First-principles data

Within PBE, Li5Zn2Si (P-6m2) is found to have a magnetic moment of 0.00 μB per atom.
LiLa2Rh (Fm-3m) was studied in r²SCAN+rVV10, where its magnetic moment equals 0.00 μB per atom.
Within r²SCAN+rVV10, K4HfTe3Cl2 (C2/m) is found to have a magnetic moment of 0.00 μB per atom.
carbon nitride (I-42m) was studied in r2SCAN, where its magnetic moment equals 0.00 μB per atom.